Computed values

According to OFR2, NbFe$_{3}$ (Pm$\bar{3}$m) (remark: another spin order may be lower) has a total spin moment per formula unit of 3.00 μB.
According to r²SCAN, NaGeO(PO4) (Pna21) has a total spin moment of 0.00 μB/formula unit.
At the HISS level, Ca$_{2}$MgVO$_{4}$ (Cmmm) (remark: not the ground state) shows a magnetic moment of 3.00 μB/formula unit.
At the r²SCAN level, Zn$_{2}$O (P4$_{2}$/mmc) shows a net moment of 0.00 μB/formula unit.
At the r2SCAN+U level, LiScCr$_{2}$O$_{8}$ (C2/m) shows a net magnetic moment of 0.00 μB/formula unit.
According to PBE+U, CuV$_{2}$As$_{2}$O$_{10}$ (P2$_{1}$/c) (remark: another spin order may be lower) has a magnetic moment per formula unit of 1.01 μB.
According to GGA-PBEsol, Zr$_{3}$MoSb$_{2}$ (P$\bar{4}$m2) has a net magnetic moment per formula unit of 0.00 μB.
According to r²SCAN, EuNbVB$_{6}$ (P6mm) has a magnetic moment of 0.00 μB per formula unit.
According to r²SCAN, TiW (Cmmm) (remark: the magnetic order is undecided) has a net moment per formula unit of 0.1 μB.
At the r²SCAN level, Pt$_{4}$Ge (P4/nmm) shows a net magnetic moment per formula unit of 0.00 μB.
According to r²SCAN, GdAg3 (Pm-3m) has a total magnetic moment per formula unit of 0.00 μB.
According to r²SCAN, CsCl-type YbRh has a magnetic moment per formula unit of 0.6 μB.